First-principles data

YSc2Ni9 in R-3m | r²SCAN | energy above hull 0.0 meV/atom | cohesive energy 4.91 eV/atom | states at Fermi level 0.82 per eV per atom | unenhanced Sommerfeld coefficient 23.3 mJ/(mol K²) | density 7.38 g/cm³